Computed values

Compound; Space group; Case; Method; Remark; Result
orthorhombic HfS3 (hafnium trisulphide); Cmcm; -; r2SCAN + SOC; The undoped crystal's own electrons and holes change the coefficient by 10 μV/K or more up to 10¹⁸ per cm³ at 900 K, and the second set's often at heavier doping and lower temperature too. Those values hang on the gap, and on giving electrons and holes the same relaxation time. r2SCAN usually makes a gap too narrow. HSE06 gives these bands a gap of 1.79 eV; "σ/τ at zero doping and T = 600 K 3.3e-05 ×10¹⁸ per Ω m s; σ/τ at zero doping and T = 900 K 0.0039 ×10¹⁸ per Ω m s"
orthorhombic ZrSi2C3; Pmm2; -; DFT-PBEsol; -; bulk modulus 184 GPa
orthorhombic NH4Al(CO3)(OH)2 (ammonium aluminium carbonate hydroxide); Pnma; -; r2SCAN and r2SCAN+rVV10; -; static relative permittivity 5.6
NaLiZrSe3; C2/m; +1.6% biaxial strain in the (001) plane; PET-MAD-S 1.6 (machine-learned potential); -; lowest zone-centre optic mode frequency (negative when imaginary) 51.23 1/cm